Calculations on Ga$_8$Sn$_3$Te$_{17}$ in No. 75 with an independent-particle absorption spectrum (r²SCAN+rVV10, shifted to HSE06's gap) yield an optical absorption edge taken at α = 1 μm⁻¹ of 1.58 eV, an IPA birefringence Δn(0) in the static limit of 0.232, a variation of the optical absorption onset with polarisation of 0.20 eV, a static refractive index in the independent-particle approximation of 3.55, a high-frequency dielectric constant ε$_∞$ in the independent-particle approximation of 12.63 and a maximum theoretical power conversion efficiency (PCE) of a solar absorber layer 50 nm thick of 19.3 %.
Calculations on PdTe$_2$Br$_6$ in No. 2 (P = 6 GPa) with LDA (remark: doubtful: the gap is so narrow that the bands may be inverted) yield an electron band mass of 0.39 m_e.
Calculations on a Ba vacancy defect in Ba$_2$Ga$_6$O$_{11}$ in No. 58 (Wyckoff position 4g (0.03, 0.15, 0)) with HSE06 (remark: further charges may be stable) yield an E(−/2−) - E$_{VBM}$ of 0.69 eV and an E$_{CBM}$ - E(−/2−) of 3.84 eV.
With phonons at Γ and the response to a field (r²SCAN), we obtain for La$_3$Au$_3$Sb$_4$ in No. 220 (temperature: 300, bands: hse06, carriers: electrons, doping: 19) a low-frequency dielectric constant used as input to AMSET of 28.7 and an effective energy of the polar optical phonons of 13 meV.